formula  space group  functional  energy above hull [meV/atom]  cohesive energy [eV/atom]  states at Fermi level [per eV per atom]  unenhanced Sommerfeld coefficient [mJ/(mol K²)]  density [g/cm³]
Ag13In2  P-1  r2SCAN  8  2.83  0.27  9.4  10.11